DFT results

Cs₂SiP₂ [Ibam, no. 72]; r2SCAN+SOC; intrinsic a-axis conductivity normalised by the relaxation time τ at 900 K 0.00027 ×10¹⁸ per Ω m s; intrinsic σ/τ along b at 900 K 0.00029 ×10¹⁸ per Ω m s; σcc/τ at zero doping and T = 900 K 0.00093 ×10¹⁸ per Ω m s
CaFe₅As₃ [P2₁/m, no. 11]; r2SCAN+DMFT at 600 K with a fixed double counting; share of the density of states projected onto magnetic ions at the poorer gap edge in dynamical mean-field theory (0 if there is no gap or a wide band sets it) 0.00 %; DMFT average long-lived local moment per Fe atom 1.72 Bohr magnetons